## tetragonal NiPtCu6 in P4/mmm
vdW-DF-cx results
volume per atom: 11.8 Å^3/atom

## O in Cmcm, at 1.5 GPa
SCAN+rVV10 results
volume per atom: 10.3 Å^3/atom

## tin diselenide/germanium monohydride van der Waals heterostructure
r²SCAN+rVV10 results
remark: unreliable, as it has next to no gap
adhesion energy: 8.47 meV Å⁻²
interlayer spacing: 2.706 Å
interfacial dipole: 0.327 eV

## monoclinic Hf4In5Ga2 in P2/m
r2SCAN results
formation energy per atom: -0.29 eV per atom

## monoclinic Y2AgZn2 in C2/m
r2SCAN results
spectral extent of optical hyperbolicity: 0.00 eV
mean imaginary part of the interband dielectric function from 800 to 2500 nm: 50

## monoclinic Ca2SnO2S2 in C2/m
r²SCAN shifted to the HSE06 gap results
static index of refraction (electronic only): 2.18
ε_∞: 4.77
index of refraction n for 589 nm light: 2.26
Δn(λ → ∞): 0.182
refractive-index anisotropy at 589 nm: 0.217
V_d: 20

## monoclinic Ge6Si3C in Cm, Sn_{Ge} (site 3 of 6), 1-in-18 replacement
r2SCAN results
density of electronic states g(E) within roughly 0.4 eV on either side of the Fermi level: 0.058 states/eV per atom

## Sc4AuGa3 in P4/mmm
r2SCAN results
N(E_F): 0.53 per eV per atom